First-principles data

Q: What does PBEsol give for barium gold oxide (Ba<sub>4</sub>Au<sub>2</sub>O) in I4/mmm, no. 139?
A: The volume of the unit cell is 447.3 Å³, the number of atoms in the cell is 14 and the volume per atom is 31.95 Å³.

Task: estimate the HSE06 result for GaAl<sub>3</sub>P<sub>3</sub>As in Amm2, no. 38.
Answer: cell volume 337.3 Å³ and number of formula units Z 2

Q: What does LDA give for lead tin oxide (Pb<sub>2</sub>SnO<sub>3</sub>) in P2<sub>1</sub>/m, no. 11?
A: The volume of the unit cell (12 atoms) is 223.1 Å³ and the volume per atom is 18.59 Å³.

Q: What does PET-OMat-S+D3(BJ) (machine-learned potential) give for HfZrSn2S8 in Cm?
A: The unit cell volume (24 atoms) is 535.1 Å³.

Q: What does r2SCAN+U give for strontium nickel oxide (Sr<sub>3</sub>NiO<sub>5</sub>) in C2/c, no. 15?
A: The unit cell volume is 1487 Å³, the number of atoms in the cell is 108 and the volume per atom is 13.77 Å³.

Q: What does r2SCAN give for intermetallic La<sub>2</sub>Pd<sub>4</sub>Ga<sub>3</sub>Al in P-4m2, no. 115?
A: The cell volume is 196.2 Å³ and the number of formula units Z is 1.

Task: estimate the GFN1-xTB (tight binding) result for B6Al2P7As in P3m1.
Answer: unit-cell volume 227.6 Å³ and number of atoms in the cell 16

Task: estimate the r2SCANh result for double perovskite LiLa<sub>2</sub>MoO<sub>6</sub>.
Answer: cell volume V 249.2 Å³ and number of atoms in the cell 20

Q: What does PBEsol give for cubic perovskite PbSnO3 in Pm-3m?
A: The unit cell volume is 67.28 Å³ and the number of formula units Z is 1.

Q: What does r2SCAN give for lithium calcium nitride (Li<sub>2</sub>CaN<sub>2</sub>) in I4/mmm, no. 139?
A: The cell volume V (10 atoms) is 95.50 Å³ and the volume per atom is 9.550 Å³.

Task: estimate the vdW-DF result for In<sub>2</sub>GaAlAs<sub>3</sub>P in Cm, no. 8.
Answer: unit cell volume 437.7 Å³ and number of atoms in the cell 16

Task: estimate the r2SCAN result for SrTeSe<sub>2</sub> in P4mm, no. 99.
Answer: volume of the conventional unit cell (4 atoms) 117.6 Å³